First-principles data

When YRhO3 [Pnma] is calculated with r²SCAN (remark: without LO-TO splitting), the ω_max(Γ) is 618 cm⁻¹.

We ran r²SCAN on ordered BaIn0.5Ga1.5Ge2 [P-4m2] and found that its partial DOS of Ge 4p states at E_F per eV and Ge atom is 0.26.